Calculated properties

| crystal | symmetry | theory | result |
|---|---|---|---|
| Sn<sub>2</sub>GeBr<sub>6</sub> | P-3m1 | r2SCAN+rVV10 | energy above hull 51 meV/atom; cohesive energy 2.90 eV/atom; density 4.52 g/cm³; formation energy with spin-orbit coupling -0.682 eV/atom |
| GdCrCl6 | C2 | r2SCAN+U+rVV10 | energy above hull 52 meV/atom; density 3.35 g/cm³ |
| C<sub>10</sub>H<sub>20</sub>Cl<sub>2</sub>N<sub>2</sub>O<sub>2</sub>Si<sub>2</sub> | P2<sub>1</sub>/c | r2SCAN+rVV10 | energy above hull 230 meV/atom; cohesive energy 4.35 eV/atom; density 1.48 g/cm³ |
| Sr<sub>2</sub>NbN<sub>3</sub> | C2/c | DFT (r2SCAN) | energy above hull 0.0 meV/atom; cohesive energy 5.36 eV/atom; density 4.85 g/cm³ |
| KGa<sub>2</sub>Cl<sub>7</sub> | Pna2<sub>1</sub> | r2SCAN+rVV10 | energy above hull 0.0 meV/atom; cohesive energy 3.24 eV/atom; density 2.62 g/cm³ |
| CaMgCdF6 | P42nm | DFT (r2SCAN) | energy above hull 56 meV/atom; cohesive energy 4.60 eV/atom; density 3.88 g/cm³ |
| Cu(IO<sub>3</sub>)<sub>2</sub>·2H<sub>2</sub>O | P2<sub>1</sub>/c | r2SCAN+rVV10 | energy above hull 0.0 meV/atom; cohesive energy 3.32 eV/atom; density 4.42 g/cm³; formation energy with spin-orbit coupling -0.696 eV/atom |
| Ag3AsS4 | Pmn21 | DFT (r2SCAN) | energy above hull 0.0 meV/atom; cohesive energy 3.06 eV/atom; density 4.84 g/cm³ |
| (NH4)2Zn(H2P2O7)2·2H2O | P-1 | r2SCAN+rVV10 | energy above hull 1 meV/atom; cohesive energy 4.27 eV/atom; density 2.29 g/cm³ |
| LiAgRhF<sub>5</sub> | C2/c | DFT (r2SCAN) | energy above hull 10 meV/atom; cohesive energy 3.80 eV/atom; density 5.00 g/cm³ |
| ordered NaBr<sub>0.8</sub>Cl<sub>0.2</sub> | Immm | r2SCAN+rVV10 | energy above hull 5 meV/atom; cohesive energy 3.16 eV/atom; density 3.14 g/cm³ |
| Y2Bi2O7 | P21 | DFT (r2SCAN) | energy above hull 115 meV/atom; cohesive energy 5.25 eV/atom; density 7.44 g/cm³; formation energy with spin-orbit coupling -2.196 eV/atom |